CsSrSb (Pnma) was studied in HSE06+D3, where its cell volume (Z = 4) equals 494.5 Å³.
MnFeNi2 (Pmmm) was studied in PET-OMat-S (machine-learned potential) (remark: not the ground state; doubtful: it relaxed to a cell whose proportions differ from the given one's by over 8%), where its cell volume V equals 46.86 Å³ and its number of atoms in the cell equals 4.
Within r2SCAN+U, Sr9Ni7O21 (R-3c) is found to have a volume of the unit cell (hexagonal axes, 222 atoms) of 2784 Å³.
Cd3SbBr3 (Pm-3m) was studied in PET-OMat-S (machine-learned potential), where its cell volume V equals 209.0 Å³ and its number of formula units Z equals 1.
Within PET-OMAD-S (machine-learned potential), ordered Si2.5Ge0.5C2 (P3m1) is found to have a cell volume of 123.7 Å³ and a number of atoms in the cell of 10.
HgScAu2Si2 (P-6m2) was studied in DFT-LDA, where its unit cell volume equals 105.1 Å³ and its number of atoms in the cell equals 6.
TiSiO4 (P2_1) was studied in GGA-PBE, where its conventional cell volume (12 atoms) equals 230.0 Å³ and its volume per atom equals 19.17 Å³.
AgHg6F12 (R-3) was studied in r2SCAN meta-GGA, where its cell volume V (hexagonal axes) equals 904.6 Å³ and its number of formula units Z equals 3.
Be2GeS4 (I-42m) was studied in r2SCAN meta-GGA, where its conventional cell volume equals 246.3 Å³ and its number of atoms in the cell equals 14.
Within GGA-PBEsol, FeRuSi2 (P4/mmm) is found to have a unit-cell volume (4 atoms) of 45.67 Å³ and a volume per atom of 11.42 Å³.
LuOs2Si (R-3m) was studied in GGA-PBE, where its conventional cell volume (hexagonal axes) equals 598.7 Å³, its number of formula units Z equals 9 and its volume per atom equals 16.63 Å³.
Within HSE06+D3(BJ), Bi2P2Te4IBr3 (Cm) is found to have a unit cell volume of 725.0 Å³ and a number of formula units Z of 2.
SrRuRhP2 (I-4m2) was studied in r2SCAN-L, where its unit cell volume (10 atoms) equals 187.0 Å³.
HgF2 (P4_2/mnm) was studied in MACE-MPA-0 (machine-learned potential), where its unit cell volume equals 106.0 Å³ and its number of formula units Z equals 2.
C7H7N5O2S (P-1) was studied in r2SCAN+D3(BJ), where its cell volume V equals 455.6 Å³ and its number of formula units Z equals 2.
Within r2SCAN meta-GGA, Lu2YAlO6 (R-3) is found to have a conventional cell volume (hexagonal axes, Z = 3) of 369.3 Å³ and a volume per atom of 12.31 Å³.